First-principles data

## BaMnP2O7 [P-1]
r2SCAN+U results
effective mass of conduction electrons along a direction inclined 36° to the reciprocal lattice vector a*: 0.54 m₀
electron effective mass at 37° from the b axis: 0.54 m₀
electron effective mass at 10° from the normal to the ab plane: 0.66 m₀